At the HSE06 hybrid DFT level, AlCo₂Sc₂ (Immm) shows a unit cell volume (10 atoms) of 155.2 Å³.